Simulation summary

Ti3Ru2Cu (P4/mmm)
functional: r²SCAN
conventional cell volume (6 atoms): 86.56 Å³

UTa4N4 (I4/m)
functional: r²SCAN
cell volume: 226.1 Å³
number of formula units Z: 2
volume per atom: 12.56 Å³